Simulation summary

Calculations on Al3NP2 [P3m1] with HSE06 hybrid DFT yield a cell volume of 100.8 Å³, a number of atoms in the cell of 6 and a volume per atom of 16.80 Å³.
With r2SCAN+rVV10, we obtain for LiBS2 (lithium metathioborate) [I-42d] a cell volume of 233.9 Å³, a number of atoms in the cell of 16 and a volume per atom of 14.62 Å³.
Calculations on B2Al4AsSb5 [P3m1] with DFT (PBEsol) yield a cell volume (12 atoms) of 291.3 Å³.
With r2SCAN+rVV10, we obtain for Sr2ZnAs2 [Ibam] a cell volume of 531.0 Å³ and a number of atoms in the cell of 20.
With DFT (PBE), we obtain for clausthalite (lead monoselenide) a cell volume (Z = 4) of 239.3 Å³.
With DFT-LDA, we obtain for open-framework Si (Si24) [Cmcm] a cell volume of 509.6 Å³, a number of atoms in the cell of 24 and a volume per atom of 21.24 Å³.
With r2SCAN meta-GGA, we obtain for FeO2 (iron dioxide) [P42/mnm] a cell volume of 52.44 Å³ and a number of formula units Z of 2.
With MACE-MPA-0 (machine-learned potential), we obtain for HfZrTi2As2 [I4mm] a cell volume (12 atoms) of 208.0 Å³ and a volume per atom of 17.33 Å³.
Calculations on Mg3WO6 [R-3] with r2SCAN+rVV10 yield a cell volume (hexagonal axes) of 646.2 Å³ and a number of formula units Z of 6.
Calculations on CoIn4 [Im-3m] with r2SCAN+rVV10 yield a cell volume of 225.6 Å³ and a number of formula units Z of 2.
Calculations on NiTiS3 [C2/m] with r2SCAN meta-GGA yield a cell volume (Z = 4) of 343.4 Å³.
Calculations on MnPt5Ga [P4/mmm] with r2SCAN meta-GGA yield a cell volume of 110.0 Å³, a number of atoms in the cell of 7 and a volume per atom of 15.72 Å³.
Calculations on Rb2Ca(SeO3)2 [R-3m] with HSE06 hybrid DFT yield a cell volume (hexagonal axes, Z = 3) of 593.7 Å³.
With r2SCAN+rVV10, we obtain for Mo6Al7 [R-3m] a cell volume (hexagonal axes, Z = 3) of 574.4 Å³.
With SevenNet-l3i5 (machine-learned potential), we obtain for Li2Al [Immm] (remark: doubtful: it relaxed to a cell whose proportions differ from the given one's by over 8%) a cell volume of 93.82 Å³ and a number of formula units Z of 2.
Calculations on hcp aluminium [P63/mmc] with MACE-MPA-0 (machine-learned potential) yield a cell volume of 32.92 Å³ and a number of atoms in the cell of 2.
Calculations on CsLiZn12Al2 [Cm] with r2SCAN+rVV10 yield a cell volume of 559.4 Å³ and a number of atoms in the cell of 32.
Calculations on AlB4N3P2 [Cm] with SOGGA yield a cell volume (20 atoms) of 172.8 Å³.
Calculations on Mg2ScO4 [I4/mmm] with r2SCAN meta-GGA yield a cell volume (Z = 2) of 171.8 Å³.
With r2SCAN meta-GGA, we obtain for Ni2Ir11CdSn12Bi2 [P-3m1] a cell volume of 560.6 Å³ and a number of formula units Z of 1.
With rMS-RPBEl, we obtain for CuAu-I-type platinum manganese a cell volume of 28.96 Å³, a number of formula units Z of 1 and a volume per atom of 14.48 Å³.
With r2SCAN meta-GGA, we obtain for D024 ZrPd3 [P63/mmc] a cell volume (16 atoms) of 256.2 Å³.
Calculations on BaPbTi2O6 [Pmm2] with DFT (PBEsol) yield a cell volume (10 atoms) of 126.4 Å³.
Calculations on GaO [Immm] with DFT (PBEsol) yield a cell volume of 107.6 Å³ and a number of formula units Z of 4.
Calculations on Ru7Ag [Fmm2] with PET-OMat-S (machine-learned potential) yield a cell volume (Z = 4) of 454.1 Å³ and a volume per atom of 14.19 Å³.
With HSE06 hybrid DFT, we obtain for Ti6PdCd [Pm-3] a cell volume of 133.2 Å³ and a number of atoms in the cell of 8.
Calculations on ScPtCdAl [F-43m] with DFT (PBEsol) yield a cell volume (Z = 4) of 277.1 Å³.
Calculations on BaCaSn2O6 [P4/mmm] with SevenNet-l3i5 (machine-learned potential) yield a cell volume (10 atoms) of 140.6 Å³.
With PET-MAD-S 1.6 (machine-learned potential), we obtain for NbRh [Pmma] a cell volume of 188.2 Å³ and a number of formula units Z of 6.
With DFT (PBEsol), we obtain for Mg2CdSe3 [C2/m] a cell volume of 504.6 Å³, a number of atoms in the cell of 24 and a volume per atom of 21.03 Å³.
With r2SCAN meta-GGA, we obtain for YTi2Fe3 [P4/mmm] a cell volume (Z = 1) of 86.01 Å³.
With r2SCAN meta-GGA, we obtain for MgTa3B8 [P6/mmm] a cell volume of 111.0 Å³ and a number of atoms in the cell of 12.